Simulation summary

HgGaI (space group P3m1) was studied in HSE12, where its calculated smallest direct gap equals 2.030 eV.